K2HgSnI6 (R3) | r2SCAN+rVV10 | field gradient Vzz (Sn): -2.96 ×10²¹ V/m² | field gradient's asymmetry (Sn): 0.00